Calculated properties

| Crystal | Space group | Method | Result |
|---|---|---|---|
| barium tin hafnium oxide (BaSnHf2O6) | Pmm2 | LDA | unit cell volume 138.4 Å³; number of formula units Z 1 |
| MnCoAl2 | I4/mmm | r²SCAN | unit cell volume 100.2 Å³; number of formula units Z 2 |
| ThSb2 (thorium diantimonide) | P4/nmm | r²SCAN+rVV10 | unit cell volume (Z = 2) 176.7 Å³ |
| Si2CGe | Fmm2 | HSE06 | unit cell volume (Z = 4) 260.6 Å³ |
| Eu5Ta4O15 | P-3m1 | r²SCAN | unit cell volume (Z = 1) 315.8 Å³; volume per atom 13.16 Å³ |
| Pb15Zr16TaO48 | P1 | r²SCAN | unit cell volume (Z = 1) 1165 Å³ |
| ordered Sc0.6In0.4N | R-3m | PBEsol | unit cell volume (hexagonal axes, 30 atoms) 352.4 Å³; volume per atom 11.75 Å³ |
| potassium iridium selenide (KIrSe2) | R-3m | optB88-vdW | unit cell volume (hexagonal axes, 12 atoms) 275.6 Å³ |